Computed values

According to r2SCAN+rVV10, MgAl2Te4 (I-42m) has a cell volume (Z = 2) of 447.2 Å³.